Calculated properties

According to the study of doping limits (r²SCAN, against HSE06's band edges), monoclinic BeSnAsP (space group Cc) has an n-type pinning energy below the CBM of 0.08 eV and a p-type doping limit above the VBM of -0.18 eV. At the the study of doping limits (r²SCAN, against HSE06's band edges) level, HgCd2O3 (space group R-3m) shows an n-type pinning energy below the CBM of -1.44 eV and a p-type doping limit above the VBM of 0.53 eV.